First-principles data

Q: What does r2SCANh give for Y2Mo2O7 pyrochlore?
A: The calculated Eg (direct) is 0.92 eV, the crystal density is 5.93 g/cm³ and the ΔE vs. competing phases is 23 meV/atom.

Task: estimate the DFT-r2SCAN result for Zr6As2S (C2/m).
Answer: nearest-neighbour Zr–S distance 2.51 Å and nearest-neighbour Zr–As distance 2.78 Å

Q: What does r2SCAN+rVV10 give for amorphous Sn68Al19Zn7Ga6 oxide (remark: a learned potential made the glass)?
A: The mass per unit volume is 5.928 g/cm³, the elastic modulus is 130.145 GPa, the mean cation coordination number is 5.505, the average bond length is 2.013 Å and the formation energy per atom is -1.994 eV per atom.

Task: estimate the DFT-r2SCAN result for BaAgAu (P-6m2).
Answer: calculated electronic band gap 0.00 eV

Task: estimate the DFT-r2SCAN result for tetragonal pentamolybdenum trisilicide (I4/mcm).
Answer: Fermi velocity (RMS average) 3.62 10⁵ m/s, plasma frequency along the a axis 3.51 eV, Drude plasma frequency for E ∥ b 3.51 eV and c-axis plasma energy ħω_p 3.21 eV

Task: estimate the DFT-r2SCAN result for the random-alloy phase of Cu2Hg0.25Co0.75GeS4 (I-42m).
Answer: mean absolute spin magnetic moment within Co atomic spheres 2.25 μB

Task: estimate the DFT-r2SCAN result for CsNa3Li12Ge4O16 (I4/m).
Answer: high-frequency dielectric constant ε∞ 2.79, ionic permittivity 7.59, refractive index (RI) 1.67, birefringence δ 0.001, normal-incidence reflectance below the band gap 0.063 and electronic part of the polarisability (αel) 35.8 Å³ per formula unit

Q: What does DFT-r2SCAN give for LaTi4S8 (R-3m)?
A: The degree of cancellation of the positive thermal expansivity contribution by negative-γ phonon modes at room temperature (r2SCAN meta-GGA) is 3 % and the mean linear thermal expansion coefficient at room temperature within the full quasi-harmonic approximation (r2SCAN) is 11.4 ×10⁻⁶ K⁻¹.

Task: estimate the revTPSS result for Pt2NiSi3 (R3m).
Answer: mean density of states in a window of roughly ±0.2 eV centred on EF 0.387 states/eV per atom

Task: estimate the DFT-HSE06 result for Na2AuNpO6 (C2/m).
Answer: calculated electronic band gap 2.05 eV

Q: What does DFT-r2SCAN give for SrGaOsO6 (P312)?
A: The conduction-band density-of-states effective mass is 4.8 m0, the effective conduction band density of states (300 K) is 2.6e+20 cm⁻³, the CB1–CB2 separation within the CBM spin channel is 0.14 eV, the effective hole mass is 2.3 m0, the hole DOS effective mass is 2.1 m0 and the VB effective density of states at room temperature is 7.5e+19 cm⁻³.

Q: What does mBEEF give for Sr2Ni4Ga3Sn (C222)?
A: The mean density of states in a window of roughly ±0.4 eV centred on EF is 0.551 states/eV per atom.

Q: What does r2SCAN+rVV10 shifted to the HSE06 gap give for SrU2S6 (P-31m)?
A: The RI (long-wavelength limit) is 2.41, the high-frequency dielectric constant ε∞ is 5.79, the refractive index at a wavelength of 589 nm is 2.59, the double refraction at long wavelengths is 0.234, the Δn(589 nm) is 0.315 and the E_onset (direct absorption, α = 1/μm) is 2.94 eV.

Q: What does DFT-r2SCAN give for Ti6FeZn (I4/mmm)?
A: The wavelength of the dip in reflectivity is 480 nm and the reflectance at the dip is 52 %.

Q: What does PBEsol+U give for TlCrOsO6(11-20) surface (P312) (film thickness 10.2 Å) (remark: doubtful: it includes the strain energy of another functional's geometry)?
A: The surface energy per unit area is 0.41 J m⁻².

Q: What does DFT-PBEsol give for an Al_Hg center in RbHgSbSe3 (P21/c) (site fraction 1/4) (remark: doubtful: the k-mesh, or the interpolation on it, may be too coarse)?
A: The substitution energy is -1.17 eV.

Task: estimate the r2SCAN + spin-orbit coupling result for WSb2O6 (P21).
Answer: valence-band spin splitting Δv 0.00 meV, spin-splitting parameter α of the valence band 0.10 eV Å, spin splitting of the conduction band 190 meV and linear spin-splitting coefficient of the conduction band 0.80 eV Å

Q: What does r2SCAN+rVV10 give for C11H6F5NO2 (P-1)?
A: The convex hull distance ΔE_hull is 263 meV/atom, the E_coh is 5.18 eV per atom and the crystal density is 1.83 g/cm³.

Q: What does DFT-r2SCAN give for La6Al2GeS14 (P3) (at 600 kelvin)?
A: The frequency at which the normalised accumulated lattice thermal conductivity reaches 50% is 36 cm-1 and the frequency at which the normalised accumulated lattice thermal conductivity reaches 90% is 66 cm-1.

Task: estimate the DFT-r2SCAN result for Tl4CaPu3O12 (Im-3m).
Answer: convex hull distance ΔE_hull 69 meV/atom, E_coh 4.93 eV per atom, crystal density 9.31 g/cm³ and E_form (SOC) -2.255 eV per atom

Q: What does DFT-HSE06 give for a Mg_Ca center (site 1 of 3) in Ca6Si2O (P21/c) (site fraction 1/24)?
A: The calculated widest band gap in the vicinity of the Fermi level is 0.566 eV and the calculated E_LUMO − E_HOMO is 0.566 eV.

Q: What does r2SCAN+D3(BJ) give for SPF3 (Pnma)?
A: The electron effective mass m* is 1.55 m0.

Task: estimate the DFT-r2SCAN result for Y5Ru4Ni(110) surface (P4/mmm) (film thickness 9.5 Å).
Answer: mean nearest-neighbour distance 2.819 Å, slab thickness d between the centres of the outermost atoms 7.301 Å and minimum nearest-neighbour distance 2.741 Å

Task: estimate the DFT-r2SCAN result for high-temperature lithium borohydride.
Answer: electron effective mass m* 1.10 m0